| formula | symmetry | theory | remark | result |
|---|---|---|---|---|
| neodymium cobalt silicide NdCoSi3 | I4mm | r2SCAN | other calculations of this phase find no net moment | total magnetic moment per formula unit 3.33 μB |
| chromium tribromide | R-3 | vdW-DF2 | - | net moment per formula unit 3.0 μB |
| perovskite SmTiO3 | - | HSE06 | 4f moments left out | total magnetic moment 1.0 μB per formula unit |
| intermetallic Fe2CoPt | Cmcm | LDA | another spin order may be lower | net magnetic moment 7.32 μB/formula unit |
| intermetallic Ta2Ni3CuGa2 | Pn-3m | r2SCAN | - | total magnetic moment 0.00 μB per formula unit |
| intermetallic MnNi4 | I4/m | HISS | doubtful: it relaxed to a cell whose proportions differ from the given one's by over 8% | total spin moment 7.04 μB/formula unit |
| AgGaSi3H2Br3 | P-1 | r2SCAN | - | magnetic moment per formula unit 0.00 μB |
| yttrium iridium bromide Y6IrBr10 | P-1 | r2SCAN+rVV10 | - | net moment per formula unit 1.00 μB |